Calculated properties

compound & symmetry & case & functional & ΔE relative to the Cm ordered structure (50% unlike pairs) [meV/atom] \\
\hline
Li2PbGeS3Se & Cmc21 & Cm order with 39% unlike pairs & r2SCAN meta-GGA & 1.287 \\